Calculated properties

r2SCAN gives La2Pd2Sn (#127) an energy above hull of 0.0 meV/atom, a cohesive energy of 4.82 eV/atom, a states at Fermi level of 0.52 per eV per atom, an unenhanced Sommerfeld coefficient of 6.10 mJ/(mol K²), a density of 8.17 g/cm³ and a formation energy with spin-orbit coupling of -0.949 eV/atom.

r2SCAN predicts that AgCu2Pd6 (#187) has an energy above hull of 74 meV/atom, a cohesive energy of 3.92 eV/atom, a states at Fermi level of 1.02 per eV per atom, an unenhanced Sommerfeld coefficient of 21.69 mJ/(mol K²) and a density of 10.99 g/cm³.

PBEsol+DMFT predicts that Al2Ru3W (#123) (ε_biax = -2% in the (100) plane) has an electronic heat capacity coefficient γ of 6.678 mJ/(mol K²).

r2SCAN gives AuInPd2 (#51) an energy above hull of 49 meV/atom, a cohesive energy of 3.93 eV/atom, a states at Fermi level of 0.25 per eV per atom, an unenhanced Sommerfeld coefficient of 2.32 mJ/(mol K²), a density of 13.02 g/cm³ and a formation energy with spin-orbit coupling of -0.429 eV/atom.

r2SCAN gives Rh2TiY (#123) an energy above hull of 41 meV/atom, a cohesive energy of 5.72 eV/atom, a states at Fermi level of 0.70 per eV per atom, an unenhanced Sommerfeld coefficient of 6.60 mJ/(mol K²) and a density of 8.25 g/cm³.

PET-OMAD-S (machine-learned potential) gives IrPt (#59) a lowest optical phonon at the zone centre (negative if imaginary) of 95.77 cm⁻¹, a mean linear thermal expansion coefficient at 300 K of 7.106 10⁻⁶/K, a mean Grüneisen parameter at 300 K of 2.338, a heat capacity at constant pressure at 300 K of 48.68 J/(mol K) and an entropy at 298.15 K of 72.64 J/(mol K).

r2SCAN gives IrTi2V (#225) an energy above hull of 0.0 meV/atom, a cohesive energy of 5.96 eV/atom, a states at Fermi level of 0.73 per eV per atom, an unenhanced Sommerfeld coefficient of 6.88 mJ/(mol K²), a density of 9.39 g/cm³ and a formation energy with spin-orbit coupling of -0.670 eV/atom.

r2SCAN gives AgGaAl6 (P4/mmm) an energy above hull of 142 meV/atom, a cohesive energy of 3.28 eV/atom, a states at Fermi level of 0.40 per eV per atom, an unenhanced Sommerfeld coefficient of 7.52 mJ/(mol K²) and a density of 4.19 g/cm³.

PBEsol+DMFT gives AlB2Mn2 MAB phase an electronic heat capacity coefficient γ of 20.060 mJ/(mol K²).

PBEsol+DMFT predicts that Fe2Ge (#189) has an electronic heat capacity coefficient γ of 108.63 mJ/(mol K²).

r2SCAN gives Co2Ge2Ni (#51) an energy above hull of 29 meV/atom, a cohesive energy of 4.49 eV/atom, a states at Fermi level of 0.46 per eV per atom, an unenhanced Sommerfeld coefficient of 5.40 mJ/(mol K²) and a density of 8.71 g/cm³.

r2SCAN predicts that C2NiSc (#38) has a lowest optical phonon at the zone centre (negative if imaginary) of 218.5 cm⁻¹, a mean linear thermal expansion coefficient at 300 K of 8.116 10⁻⁶/K, a mean Grüneisen parameter at 300 K of 1.419, a heat capacity at constant pressure at 300 K of 74.48 J/(mol K) and an entropy at 298.15 K of 71.12 J/(mol K).